[r²SCAN+D3(BJ)] Nb4SeS11 (Pm): cell volume V = 301.5 Å³, number of formula units Z = 1, volume per atom = 18.84 Å³
[r2SCAN meta-GGA] Ta8MnMo (P-1): cell volume V = 170.4 Å³, number of formula units Z = 1
[r²SCAN+SOC] La3Rh2CuIn3 (P-62m): cell volume V = 208.2 Å³, number of atoms in the cell = 9, volume per atom = 23.13 Å³
[HSE06 hybrid DFT] Cs3AgO (P63/mmc): cell volume V (10 atoms) = 441.3 Å³
[vdW-DF-cx] PbHgZn2Se4 (P3m1): cell volume V = 226.6 Å³, number of formula units Z = 1, volume per atom = 28.33 Å³
[DFT-LDA] Zr6TiN7 (R-3m): cell volume V (hexagonal axes, Z = 3) = 473.5 Å³
[r2SCAN meta-GGA] NaCl-type YS: cell volume V = 168.7 Å³, number of atoms in the cell = 8
[EAM (force field)] Au2Ag3 (R-3m): cell volume V (hexagonal axes, Z = 3) = 252.5 Å³
[r2SCAN meta-GGA] YSc3O6 (P2_1/m): cell volume V = 230.2 Å³, number of atoms in the cell = 20
[HSE06 hybrid DFT] Ba3Bi2(PO4)4 (C2/c): cell volume V (Z = 4) = 1501 Å³
[r2SCAN meta-GGA] Ca2MgCu2 (C2/c): cell volume V = 461.8 Å³, number of formula units Z = 4
[DFT (PBEsol)] Ca2LaTaSe6 (R-3): cell volume V (hexagonal axes) = 837.7 Å³, number of atoms in the cell = 30
[r²SCAN+rVV10] SrSiAs2 (I-42d): cell volume V = 400.6 Å³, number of atoms in the cell = 16
[r2SCAN meta-GGA] Mo2Mn4Ga3C3 (Cmcm): cell volume V = 590.9 Å³, number of formula units Z = 4
[r2SCAN meta-GGA] Ni3Fe5AlCr3O15N (Cm): cell volume V = 563.4 Å³, number of atoms in the cell = 56
[r²SCAN+U+rVV10] Ca4MgFe8O17 (P1): cell volume V = 348.0 Å³, number of formula units Z = 1
[DFT (PBEsol)] cubic perovskite CsCdCl3: cell volume V (Z = 1) = 140.3 Å³
[r2SCAN meta-GGA] Bi2In3O8 (C2/m): cell volume V (26 atoms) = 378.6 Å³
[PET-MAD-S 1.6 (machine-learned potential)] Li3NbTe4 (P-43m): cell volume V = 291.4 Å³, number of atoms in the cell = 8, volume per atom = 36.42 Å³
[DFT (PBEsol)] La4PtNi2Pd (Pmm2): cell volume V (8 atoms) = 185.5 Å³, volume per atom = 23.19 Å³
[DFT (PBEsol)] Al3PAs2 (Cm): cell volume V (24 atoms) = 529.5 Å³, volume per atom = 22.06 Å³
[HSE06 hybrid DFT] Na4LiRuO4 (C2): cell volume V (Z = 2) = 270.3 Å³, volume per atom = 13.51 Å³
[r2SCAN meta-GGA] Mn2GaB2 (Cmmm): cell volume V (Z = 2) = 99.50 Å³
[r2SCAN meta-GGA] VRu2Pd (P4/mmm): cell volume V = 54.52 Å³, number of atoms in the cell = 4
[optB86b-vdW] K2SO4 (Pnma): cell volume V = 427.8 Å³, number of formula units Z = 4
[optB86b-vdW] LiCu2SbS4 (I-4): cell volume V = 321.1 Å³, number of formula units Z = 2
[DFT (PBEsol)] Ta2WMo8 (C2/m): cell volume V = 346.0 Å³, number of formula units Z = 2, volume per atom = 15.73 Å³
[r2SCAN meta-GGA] monoclinic tridymite (SiO2) (Cc): cell volume V = 2130 Å³, number of formula units Z = 48
[r²SCAN+rVV10] Pt2Ag (I4/mmm): cell volume V = 94.51 Å³, number of atoms in the cell = 6
[r²SCAN+U] LaCuO3 (Ibca): cell volume V (Z = 8) = 562.4 Å³
[DFT (PBEsol)] BaSrTi2O6 (P4/mmm): cell volume V = 121.8 Å³, number of atoms in the cell = 10
[r2SCAN meta-GGA] ordered AuIn0.8Al0.2 (P1): cell volume V (10 atoms) = 210.9 Å³, volume per atom = 21.09 Å³